formula, space group, functional, result
CoRu, "Cmme, No. 67", PET-OMat-S (machine-learned potential), conventional cell volume 103.2 Å³; number of formula units Z 4
Y5SnTe4, "I4/m, No. 87", r²SCAN+rVV10, conventional cell volume 584.6 Å³; number of formula units Z 2
T2-MgAl2C2, "P-3m1, No. 164", r2SCAN meta-GGA, cell volume V (Z = 1) 57.00 Å³; volume per atom 11.40 Å³
Al2CS, "R3m, No. 160", PET-MAD-S 1.6 (machine-learned potential), cell volume (hexagonal axes) 184.1 Å³; number of formula units Z 3
Mn3Ge7, "Im-3m, No. 229", r2SCAN meta-GGA, unit cell volume 630.8 Å³; number of atoms in the cell 40
HfMnSi, "Pnma, No. 62", r2SCAN meta-GGA, volume of the conventional unit cell 187.6 Å³; number of formula units Z 4
LaCrOTe2, "Pnma, No. 62", r2SCAN meta-GGA, unit cell volume (Z = 4) 463.2 Å³
Heusler FeCo2In, "Fm-3m, No. 225", revPBE, unit cell volume 217.5 Å³; number of formula units Z 4